Simulation summary

| Crystal | Space group | Theory | Result |
|---|---|---|---|
| monoclinic Na₃VBr₆ | C2, No. 5 | hybrid DFT (HSE06) | largest absolute integrated magnetization in any V atomic sphere 1.86 Bohr magnetons |
| YCo2Ge2 | I4/mmm | DFT (r2SCAN) | elastic constant C11 214 GPa; elastic constant C12 57.6 GPa; elastic constant C13 89.1 GPa; elastic constant C33 208 GPa; elastic constant C44 80.9 GPa; elastic constant C66 77.7 GPa |
| InAlP (87.5% In)–InAlAs (31.25% In) heterointerface, strained to In₀.₃₁₂₅Al₀.₆₈₇₅As (001) | - | HSE06+SOC | conduction-band edge of In₀.₃₁₂₅Al₀.₆₈₇₅As above that of In₀.₈₇₅Al₀.₁₂₅P 0.357 eV; valence-band edge of In₀.₈₇₅Al₀.₁₂₅P above that of In₀.₃₁₂₅Al₀.₆₈₇₅As -0.153 eV; calculated band gap Eg of In₀.₈₇₅Al₀.₁₂₅P 1.678 eV; calculated band gap Eg of In₀.₃₁₂₅Al₀.₆₈₇₅As 1.883 eV |
| monoclinic Zr₃V₅Si | C2/m, No. 12 | DFT (r2SCAN) | heat of formation -0.19 eV/atom |